DFT results

1. C1 N1 Sc4 [P2/m]: DFT-r2SCAN interband contribution to ε2 at 0.5 eV 7.3, interband contribution to ε2 at 0.75 eV 14, interband contribution to ε2 at 1 eV 24, interband contribution to ε2 at 1.25 eV 13, interband contribution to ε2 at 1.5 eV 13, interband contribution to ε2 at 2 eV 4.6
2. C5 Si2 Ta1 W2 [P3m1]: DFT (LDA) (remark: doubtful: it includes the strain energy of another functional's geometry) heat of formation 0.27 eV/atom
3. C3H9AlCl2OSi [P2_1/c]: r2SCAN+rVV10 bulk modulus K 8 GPa
4. Ag1 F4 Fr2 [Cmce]: DFT-r2SCAN magnetisation μ0M 0.075 T